Simulation summary

crystal; symmetry; theory; result
monoclinic ordered In0.5Ga0.5BAs2; Cm; PET-MAD-S 1.6 (machine-learned potential); unit cell volume (16 atoms) 301.5 Å³
hexagonal ZrWN2; P-6m2; MACE-MPA-0 (machine-learned potential); "unit cell volume 44.23 Å³; number of formula units Z 1"